Calculated properties

crystal; symmetry; functional; B_0 [GPa]
Al4NiSrSi2; P4/mmm; r2SCAN meta-GGA; 91